* Ca2TeBrCl (#160): HSE06+D3 calculated VBM–CBM gap 2.9 eV
* MoRu (#59): HSEsol calculated VBM–CBM gap 0.0 eV [experiment: Mo0.5Ru0.5 (alloy): band gap = 0 eV (a metal, no gap)]
* RbYO2 (#166), Ba_Rb: r²SCAN with HSE06 band edges (remark: further charges may be stable) number of singly occupied orbitals in the +1 charge state 0.00, number of singly occupied orbitals in the 0 charge state 1
* Sr6SnGeNF (#216), at the lattice parameters of Sr6SnPbNF: HSE06 lowest zone-center optical phonon frequency (negative if imaginary) -36.94 1/cm
* K3NaRe2O9 (#194): r2SCAN K 3p PDOS per atom integrated over occupied states 6.0, K 3p-band center vs. VBM (occupied states) -12.12 eV, Re 5d PDOS per atom integrated over occupied states 3.8, Re 5d-band center vs. VBM (occupied states) -5.44 eV, O 2p PDOS per atom integrated over occupied states 4.8, O 2p-band center vs. VBM (occupied states) -2.87 eV
* Ni2Al (Cmc21), at 5 GPa: PBEsol lowest zone-center optical phonon frequency (negative if imaginary) 84.26 1/cm
* Ti8NiAg3 (#123): r2SCAN Ti 3d PDOS per atom integrated over occupied states 2.9, band center ε_3d − EF of occupied Ti states -1.43 eV, Ni 3d PDOS per atom integrated over occupied states 8.8, band center ε_3d − EF of occupied Ni states -2.63 eV, Ag 4d PDOS per atom integrated over occupied states 9.7, band center ε_4d − EF of occupied Ag states -5.41 eV
* AgRhSnS4 (#74), temperature: 600 K: r2SCAN phonon frequency at which cumulative κ_lat reaches 50% of the total 38 1/cm, phonon frequency at which cumulative κ_lat reaches 90% of the total 139 1/cm
* Zr3SiO8 (#121), (112) face, top layer O, then O and 2 O, from the bulk band edges: HSE06 surface electron affinity 2.4 eV
* Bi4FeAl7O18 (#3): r²SCAN+U and HSE06 C11 176 GPa, C12 60.7 GPa, C13 84.9 GPa, C22 248 GPa, C23 69.5 GPa, C33 200 GPa
* Pd3P2Se6S2 (#164): r²SCAN+rVV10 energy per unit area required to peel a layer from the bulk 24.6 meV Å⁻², exfoliation energy per atom 84 meV/atom, ionisation energy of the monolayer 6.37 eV, monolayer EA 4.77 eV
* W2MoS6 (P-6m2): r²SCAN and r²SCAN+rVV10 ωLO,max 473 1/cm
* La4Ag5Sb7 (#121): r²SCAN+rVV10 Sb 5s PDOS per atom integrated over occupied states 1.6, band center ε_5s − EF of occupied Sb states -9.24 eV, Sb 5p PDOS per atom integrated over occupied states 3.6, band center ε_5p − EF of occupied Sb states -2.44 eV
* SeAtCl (#1): r²SCAN+rVV10 Se 4p PDOS per atom integrated over occupied states 3.9, Se 4p-band center vs. VBM (occupied states) -3.55 eV, At 6p PDOS per atom integrated over occupied states 4.8, At 6p-band center vs. VBM (occupied states) -1.82 eV, Cl 3p PDOS per atom integrated over occupied states 5.3, Cl 3p-band center vs. VBM (occupied states) -3.06 eV
* 2H-barium manganite (#194), (11-20) face, top layer O, then BaMnO, from the bulk band edges: HSE06 VBM depth below vacuum 7.0 eV
* ZnMnAsO6 (P-31c), at 300 K: r²SCAN+U (remark: metallic, and in good metals electrons carry most of the heat; the lattice part leaves out scattering by electrons, so may be too high) lattice thermal conductivity along the a axis 6.1 W/(m·K), κph ∥ b 6.1 W/(m·K), lattice thermal conductivity along [001] 4.1 W/(m·K)
* HfTiTa8Mo2 (#2): HSE06 volume per atom 18 A^3/atom
* Ac4AsP3 (#221): r²SCANh calculated smallest direct band-gap energy Eg,dir 0.75 eV, crystal density 6.99 g/cc
* A-site-ordered perovskite SmCu3Mn4O12: HSE06 (remark: 4f levels left out) calculated energy gap for one spin direction 3.34 eV
* Sr(SeH)Br (#12): r²SCAN+rVV10 volume per atom 29 A^3/atom
* Al2BPAs2 (#156), (11-20) face, 5.6 Å thick layer: r2SCAN E_surf 0.5 J/m^2
* HfGeSe4 (P21/c): r²SCAN+rVV10 net spin moment 0.0 μB/atom
* KIrO2 (P-3m1): PBEsol volume per atom 13 A^3/atom
* Mg3Mn2N4 (#8): r2SCAN net spin moment 0.0 μB/atom